Calculated properties

Within r2SCAN, Ca₃Sb₂S₃ (P4/nmm, No. 129) is found to have a unit cell volume (16 atoms) of 411.7 Å³. Within PET-MAD-S 1.6 (machine-learned potential), Pb6C5Ge (R3) is found to have a cell volume (hexagonal axes, Z = 3) of 752.0 Å³. Ni₂TlPb₂Bi₄ (Pmn2₁, No. 31) was studied in r2SCAN, where its unit-cell volume (18 atoms) equals 526.7 Å³. MgZn₂WN₄ (I4̄2m, No. 121) was studied in r2SCAN, where its unit-cell volume equals 197.9 Å³ and its number of atoms in the cell equals 16.